Within r²SCAN, La2ScRh4Ga3 (P-4m2) is found to have a distance to the convex hull of 48 meV per atom, an atomization energy per atom of 5.11 eV per atom, an electronic DOS g(E_F) of 0.63 per eV per atom, a bare linear specific-heat coefficient γ_b of 14.8 mJ/(mol K²) and a density ρ of 8.06 g/cm³.
Within r²SCAN, orthorhombic zirconium cobalt (ZrCo) (#62) is found to have a distance to the convex hull of 123 meV per atom, an atomization energy per atom of 5.40 eV per atom, an electronic DOS g(E_F) of 0.47 per eV per atom, a bare linear specific-heat coefficient γ_b of 2.22 mJ/(mol K²) and a density ρ of 7.66 g/cm³. Experiment gives ZrCo (Pm-3m) a density of 7.7 g/cm³.
tetragonal Hf2CuSb3 (#115) was studied in r²SCAN, where its distance to the convex hull equals 53 meV per atom, its atomization energy per atom equals 4.44 eV per atom, its electronic DOS g(E_F) equals 0.49 per eV per atom, its bare linear specific-heat coefficient γ_b equals 6.96 mJ/(mol K²), its density ρ equals 10.02 g/cm³ and its formation energy per atom including spin-orbit coupling equals -0.399 eV per atom.
Within r²SCAN, tetragonal Pt4In (#87) is found to have a distance to the convex hull of 62 meV per atom, an atomization energy per atom of 5.31 eV per atom, an electronic DOS g(E_F) of 0.87 per eV per atom, a bare linear specific-heat coefficient γ_b of 10.25 mJ/(mol K²), a density ρ of 18.46 g/cm³ and a formation energy per atom including spin-orbit coupling of -0.266 eV per atom.
Within r²SCAN+rVV10, tetragonal Ba2Rh2SnSi (#99) is found to have a distance to the convex hull of 78 meV per atom, an atomization energy per atom of 4.79 eV per atom, an electronic DOS g(E_F) of 0.39 per eV per atom, a bare linear specific-heat coefficient γ_b of 5.58 mJ/(mol K²), a density ρ of 5.89 g/cm³ and a formation energy per atom including spin-orbit coupling of -0.726 eV per atom.
amorphous Fe54Co28Hf18 was studied in r²SCAN (remark: a learned potential made the glass), where its vibrational entropy at room temperature equals 3.88 k_B per atom and its phonon zero-point energy equals 33.3 meV per atom.
Within PBEsol+DMFT, orthorhombic MgPtPd4 (#65) is found to have a γ of 15.030 mJ/(mol K²).
tetragonal Ca2YW2O8(AsO4) (#88) was studied in r²SCAN, where its 50 K vibrational entropy equals 25 J/(mol K), its 100 K vibrational entropy equals 88 J/(mol K), its 200 K vibrational entropy equals 230 J/(mol K), its 298 K vibrational entropy equals 349 J/(mol K), its 600 K vibrational entropy equals 612 J/(mol K) and its 1000 K vibrational entropy equals 828 J/(mol K).
ZnNiFe4O8 (R3m) was studied in r²SCAN+U, where its heat capacity at 50 K and constant volume equals 29 J/(mol K), its heat capacity at 100 K and constant volume equals 98 J/(mol K), its heat capacity at 200 K and constant volume equals 211 J/(mol K), its heat capacity at 298 K and constant volume equals 270 J/(mol K), its heat capacity at 600 K and constant volume equals 326 J/(mol K) and its heat capacity at 1000 K and constant volume equals 340 J/(mol K).
Within r²SCAN+rVV10, amorphous Ti0.5Hf0.25La0.25O1.88 (remark: a learned potential made the glass) is found to have a vibrational entropy at room temperature of 2.41 k_B per atom and a phonon zero-point energy of 67.9 meV per atom.
Within r²SCAN, rhombohedral Nb3Mo3AlSn (#146) is found to have a distance to the convex hull of 32 meV per atom, an atomization energy per atom of 5.59 eV per atom, an electronic DOS g(E_F) of 0.50 per eV per atom, a bare linear specific-heat coefficient γ_b of 9.36 mJ/(mol K²), a density ρ of 8.75 g/cm³ and a formation energy per atom including spin-orbit coupling of -0.211 eV per atom.
cubic TaCoRhGa (#216) was studied in r²SCAN, where its distance to the convex hull equals 38 meV per atom, its atomization energy per atom equals 5.75 eV per atom, its electronic DOS g(E_F) equals 0.14 per eV per atom, its bare linear specific-heat coefficient γ_b equals 1.36 mJ/(mol K²), its density ρ equals 12.14 g/cm³ and its formation energy per atom including spin-orbit coupling equals -0.505 eV per atom.
orthorhombic BaY2ZnO5 (#62) was studied in r²SCAN, where its heat capacity at 50 K and constant volume equals 34.2 J/(mol K), its heat capacity at 100 K and constant volume equals 89.1 J/(mol K), its heat capacity at 200 K and constant volume equals 158.4 J/(mol K), its heat capacity at 298 K and constant volume equals 188.1 J/(mol K), its heat capacity at 600 K and constant volume equals 214.2 J/(mol K) and its heat capacity at 1000 K and constant volume equals 220.5 J/(mol K).
orthorhombic Ca3Mg4Ag4 (#71) was studied in r²SCAN, where its distance to the convex hull equals 29 meV per atom, its atomization energy per atom equals 2.46 eV per atom, its electronic DOS g(E_F) equals 0.49 per eV per atom, its bare linear specific-heat coefficient γ_b equals 12.8 mJ/(mol K²) and its density ρ equals 4.05 g/cm³.
Within r²SCAN, tetragonal Ti2V2Rh (#139) is found to have a distance to the convex hull of 0.0 meV per atom, an atomization energy per atom of 5.24 eV per atom, an electronic DOS g(E_F) of 0.84 per eV per atom, a bare linear specific-heat coefficient γ_b of 9.85 mJ/(mol K²) and a density ρ of 6.86 g/cm³.
Within PBEsol+DMFT, CaRh3Ga2 (P6/mmm) is found to have a γ of 7.920 mJ/(mol K²).
hexagonal Na2TcPb (#187) was studied in PET-OMat, harmonic, on a structure that the potential relaxed and DFT didn't, where its upper-to-lower edge frequency ratio of the lowest phonon band gap (machine-learning potential, 1 if no gap) equals 1.04, its E_ZP (ML potential) equals 20.4 meV per atom and its vibrational entropy at 298 K from a machine-learning potential equals 182.0 J/(mol K).
cubic CoIrAl2 (#225) was studied in r²SCAN, where its distance to the convex hull equals 0.0 meV per atom, its atomization energy per atom equals 5.58 eV per atom, its electronic DOS g(E_F) equals 0.23 per eV per atom, its bare linear specific-heat coefficient γ_b equals 2.12 mJ/(mol K²), its density ρ equals 10.04 g/cm³ and its formation energy per atom including spin-orbit coupling equals -0.805 eV per atom.
Within PBEsol+DMFT, L10 VPt is found to have a γ of 4.634 mJ/(mol K²).
Within r²SCAN+rVV10, TlSe-type InGaSe2 (I4/mcm) is found to have a distance to the convex hull of 86 meV per atom, an atomization energy per atom of 3.35 eV per atom, an electronic DOS g(E_F) of 0.03 per eV per atom, a bare linear specific-heat coefficient γ_b of 0.28 mJ/(mol K²) and a density ρ of 5.62 g/cm³.
Within PBEsol+DMFT, Cr8Co (I4/mmm) is found to have a γ of 49.581 mJ/(mol K²).
Within PBEsol+DMFT, Ta2MoOs (Fm-3m) is found to have a γ of 3.024 mJ/(mol K²).
Within r²SCAN+rVV10, rhombohedral Zn3InSb3 (#148) is found to have a distance to the convex hull of 91 meV per atom, an atomization energy per atom of 2.30 eV per atom, an electronic DOS g(E_F) of 0.31 per eV per atom, a bare linear specific-heat coefficient γ_b of 5.11 mJ/(mol K²), a density ρ of 6.40 g/cm³ and a formation energy per atom including spin-orbit coupling of 0.000 eV per atom.
Zr2TiZn (P42/mmc) was studied in PBEsol+DMFT, where its γ equals 12.688 mJ/(mol K²).
tetragonal Ba3Si4 (#136) was studied in r²SCAN, where its volume V at room temperature equals 31.76 Å³ per atom, its ρ(300 K) equals 3.92 g/cm³, its B_static equals 35 GPa, its inverse compressibility at 0 K equals 35 GPa, its inverse compressibility at room temperature equals 34 GPa and its C_p(300 K) equals 165.2 J/(mol K).
GaAlN2 (P3m1) was studied in r²SCAN, where its heat capacity at 50 K and constant volume equals 4.4 J/(mol K), its heat capacity at 100 K and constant volume equals 18.4 J/(mol K), its heat capacity at 200 K and constant volume equals 45.2 J/(mol K), its heat capacity at 298 K and constant volume equals 64.8 J/(mol K), its heat capacity at 600 K and constant volume equals 88.4 J/(mol K) and its heat capacity at 1000 K and constant volume equals 95.2 J/(mol K).
orthorhombic MgCd3Te4 (#38) was studied in r²SCAN+rVV10, where its heat capacity at 50 K and constant volume equals 98.4 J/(mol K), its heat capacity at 100 K and constant volume equals 154.4 J/(mol K), its heat capacity at 200 K and constant volume equals 185.6 J/(mol K), its heat capacity at 298 K and constant volume equals 192.8 J/(mol K), its heat capacity at 600 K and constant volume equals 197.6 J/(mol K) and its heat capacity at 1000 K and constant volume equals 199.2 J/(mol K).
A (0001) slab of NbAu4 (approximately 12 Å thick, {111} in cubic notation, with mercury replacing the outermost gold) was studied in PBEsol+DMFT, where its γ equals 8.465 mJ/(mol K²).
Within r²SCAN, hexagonal Ti3PbC2 (#194) is found to have a distance to the convex hull of 0.0 meV per atom, an atomization energy per atom of 6.16 eV per atom, an electronic DOS g(E_F) of 0.34 per eV per atom, a bare linear specific-heat coefficient γ_b of 4.86 mJ/(mol K²), a density ρ of 7.58 g/cm³ and a formation energy per atom including spin-orbit coupling of -0.813 eV per atom.
Within r²SCAN, rhombohedral CuCNSe (#160) is found to have a lowest optical-branch frequency at the BZ center (negative for an imaginary mode) of 111.9 cm-1, a mean coefficient of linear thermal expansion at room temperature of 10.06 ppm/°C, a linear thermal expansion coefficient perpendicular to the c axis at room temperature of 18.89 ppm/°C, a linear thermal expansivity along c at room temperature of -7.592 ppm/°C, a heat-capacity-weighted average of the mode Grüneisen parameters at room temperature of 0.683 and a heat capacity at constant pressure (300 K) of 81.64 J/(mol K).
Within r²SCAN+rVV10, trigonal Ca2LaSb2 (#164) is found to have a distance to the convex hull of 96 meV per atom, an atomization energy per atom of 4.02 eV per atom, an electronic DOS g(E_F) of 0.68 per eV per atom, a bare linear specific-heat coefficient γ_b of 8.00 mJ/(mol K²), a density ρ of 4.52 g/cm³ and a formation energy per atom including spin-orbit coupling of -1.169 eV per atom.
amorphous La0.6Ga0.4O1.5 was studied in r²SCAN+rVV10 (remark: a learned potential made the glass), where its vibrational entropy at room temperature equals 2.91 k_B per atom and its phonon zero-point energy equals 56.6 meV per atom.